Computed values

Compound  Symmetry  Theory  Bulk modulus [GPa]
Hf3Ni2Au3  P-62m, #189  DFT (r2SCAN)  165
La2InAl2  P4/mbm, #127  DFT (r2SCAN)  53
Ti3AuAl2  Cmmm, #65  DFT (r2SCAN)  128
BaPdGeSi2  I4mm  MACE-MPA-0 (machine-learned potential)  78
C32H36N2  P-1, #2  r2SCAN+rVV10  12
SrPt2O4  I4_1/a, #88  DFT (r2SCAN)  110
half-Heusler ScNiSb  -  DFT (r2SCAN)  113
Ca2Pt3AlSi4  P-4m2, #115  DFT (r2SCAN)  127
Hg7Se3Te4  R3m, #160  PET-MAD-S 1.6 (machine-learned potential)  41
SrZnIn3  Cmcm, #63  DFT (r2SCAN)  47
CaAl2Se4  Cccm, #66  r2SCAN+rVV10  40
Ba2CaRuS6  I4/m, #87  DFT (r2SCAN)  63
Sr2In3Sn  Cm, #8  DFT (r2SCAN)  39
Ti3C  Pnma, #62  DFT-PBEsol  162
In2AlPSb2  I-4m2, #119  DFT-PBEsol  53
DyTiSi  P4/nmm, #129  DFT (r2SCAN)  95
Mg2NbN3  Cc, #9  DFT (r2SCAN)  159
La2Rh4Ge3Si  P-4m2, #115  DFT (r2SCAN)  142
Y8BSe3S4  R-3m  DFT (r2SCAN)  87
TaMoRu3Rh3  P-6m2, #187  PET-OMAD-S (machine-learned potential)  282
Sr2GeP2  P21/c  r2SCAN+rVV10  48
ScRu4Ga3  Pmmm  DFT (r2SCAN)  198
La2Sb  P4/nmm, #129  r2SCAN+rVV10  54
Nb2Te  C2/m, #12  r2SCAN+D4  120